Computed values

compound	symmetry	method	spectral reflectance R(λ) at 450 nm [%]	spectral reflectance R(λ) at 550 nm [%]	spectral reflectance R(λ) at 633 nm [%]	spectral reflectance R(λ) at 650 nm [%]
intermetallic NbPd2Cu2	C2/m, no. 12	DFT-r2SCAN	54	53	57	57